Computed values

## langasite-type Ca3Ga3Si2TaO14
r²SCAN+D3(BJ) results
heat of formation: -2.94 eV/atom

## CuRh5Fe4 (No. 123)
r²SCAN + spin-orbit coupling results
spin part of the magnetisation: 1.60 T

## GaCu2AcS4 (No. 23)
r²SCAN shifted to the HSE06 gap results
calculated absorption onset energy minus bandgap: 0.89 eV
direct optical absorption onset E_onset at 10 μm⁻¹: 3.02 eV
α_direct at λ = 589 nm: 0.54 per μm
photovoltaic efficiency limit of a 0.5 μm film from direct optical transitions: 14.7 %

## cupric selenite (No. 2)
hybrid DFT (HSE06) results
high-frequency dielectric constant ε_∞: 3.56
refractive index n: 1.89
birefringence: 0.179
reflectance in the transparent region below the gap: 0.094
electronic polarizability α_e: 7.44 Å³ per formula unit

## YCu2ScTe2Se2 (P21/m), interstitial H
the study of a defect (r²SCAN, against HSE06's band edges) results
energy of formation of the defect with the Fermi energy at the gap centre, in the growth limit that favours it: 1.58 eV

## Bi7Cs3Se12 (No. 8)
r²SCAN+rVV10 results
bulk modulus: 32 GPa

## MnBa5N5 (No. 12)
DFT (r2SCAN) results
distance to the convex hull: 0.0 meV/atom
cohesive energy: 4.20 eV/atom
crystal density: 4.97 g/cm^3

## Ni2LaBaSb2 (No. 164)
r²SCAN+rVV10 results
ω_p: 2.93 eV
rms Fermi velocity ⟨v_F²⟩^(1/2): 4.92 ×10⁵ m/s
ρ·λ: 29.3 ×10⁻¹⁶ Ω m²
minimum unscreened plasma frequency: 0.48 eV
maximum Drude plasma frequency: 3.57 eV
best-axis ρλ: 19.8 ×10⁻¹⁶ Ω m²

## Ba2TaNbO5N (P4/nmm)
DFT (r2SCAN) results
surface energy of the most stable facet and termination: 0.64 J/m²
work function of the most stable termination of the lowest-energy surface: 0.99 eV

## Cr2Zr (No. 141)
DFT (r2SCAN) results
EFG tensor eigenvalue V_zz for Zr: 2.27 ×10²¹ V/m²
zirconium electric field gradient (EFG) asymmetry parameter: 0.00
size of the Zr NMR quadrupolar coupling C_Q: 9.66 MHz
max. NQR freq. (Zr): 2.90 MHz
EFG tensor eigenvalue V_zz for Cr: -2.53 ×10²¹ V/m²
chromium electric field gradient (EFG) asymmetry parameter: 0.76

## Hg2Rb3Br5Cl2 (No. 139)
r²SCAN+rVV10 results
m_n* parallel to the (001) plane: 0.26 m0
conduction-band effective mass along c: 2.5 m0

## CsCuZrTeS2 (Cmcm)
r²SCAN+rVV10 results
mean Bader atomic volume of cesium: 37.3 Å3
mean Bader atomic volume of copper: 13.7 Å3
mean Bader atomic volume of zirconium: 13.4 Å3
mean Bader atomic volume of tellurium: 37.4 Å3
mean Bader atomic volume of sulfur: 30.2 Å3

## double perovskite WNiHoNaO6, at T = 600 K
r²SCAN+U results
lattice thermal conductivity along the a axis: 2.5 W/m-K
lattice contribution to the b-axis thermal conductivity: 2.6 W/m-K
lattice part of the thermal conductivity along c: 2.1 W/m-K

## FeLiCsS2 (No. 67), P substitutional on S, 1/12 substitution
N12 results
remark: doubtful: the moment doesn't fit the electron count, so bands are partly filled on this k-mesh
total magnetization of the cell: 22.69 Bohr magnetons
maximum site-projected spin moment: 3.175 Bohr magnetons

## PdCuBiS3(100) (No. 19), terminated by Bi over a half-occupied layer of S, Bi, Cu, 2 Pd, Cu and 6 S, from the bulk band edges
hybrid DFT (HSE06) results
E_vac − E_VBM: 4.42 eV

## I-42d CuInS2(110) on I-42d CuGaSe2(110)
hybrid DFT (HSE06) results
E_v(film) - E_v(substrate): -0.25 eV